DFT results

PBEsol predicts that orthorhombic C4 Mo1 Nb2 Ta1 (Pmmm, #47) has a heat of formation of -0.5 eV per atom.
WC predicts that monoclinic Ag1 Bi1 Cl6 K1 (C2, #5) (remark: doubtful: it includes the strain energy of another functional's geometry) has a heat of formation of -1.0 eV per atom.
r²SCAN+D3(BJ) predicts that orthorhombic Br2 O1 Te1 (Pca21, #29) (remark: doubtful: it relaxed to a cell whose proportions differ from the given one's by over 8%) has a heat of formation of -0.7 eV per atom.
r2SCAN gives tetragonal Co3 Y5 (I4/mcm, #140) a heat of formation of 0.0 eV per atom.
r2SCAN gives monoclinic Ag1 Mg1 Se4 Sn2 (P2/m, #10) a heat of formation of -0.6 eV per atom.
PBEsol gives tetragonal Hf1 Mn3 Ta2 (I4/mmm, #139) (I4/mmm ordering, 67% unlike pairs) a heat of formation of -0.2 eV per atom.
r²SCAN+rVV10 gives monoclinic Cs1 K2 Np3 S8 (Pc, #7) a heat of formation of -1.6 eV per atom.
PBEsol gives orthorhombic Cu2 Ge1 S4 Zn1 (Ama2, #40) a heat of formation of -0.4 eV per atom.
r2SCAN predicts that orthorhombic Al2 Ga1 Zn5 (Pbam, #55) has a heat of formation of 0.1 eV per atom.
BEEF-vdW gives orthorhombic Mn1 Ni4 Pd3 (Immm, #71) (remark: doubtful: it includes the strain energy of another functional's geometry) a heat of formation of -0.1 eV per atom.
MS0 predicts that TaVMn4Ga2 (I4/mmm) (remark: doubtful) has a heat of formation of -0.3 eV per atom.
optB86b-vdW gives orthorhombic Al4 Cu1 La2 Pd1 (Amm2, #38) (remark: doubtful: it includes the strain energy of another functional's geometry) a heat of formation of -0.6 eV per atom.
r2SCAN predicts that tetragonal Ba1 Mg2 P2 (I4/mmm, #139) has a heat of formation of -1.1 eV per atom.
PBEsol predicts that tetragonal Al1 Ga1 Po1 S4 (I-4, #82) has a heat of formation of -0.6 eV per atom.
r2SCAN predicts that a configurationally random alloy of Bi0.5Lu1.5Ru2O7 (Fd-3m, #227) has a heat of formation of -2.1 eV per atom.
HSE06 gives Hg3ZnSeTe3 (Pm) a heat of formation of -0.4 eV per atom.